Simulation summary

r2SCAN+U predicts that F2 Li3 Mn1 O8 P2 V1 in P-1 has a hole effective mass at 29° from [111] of 7.4 m0.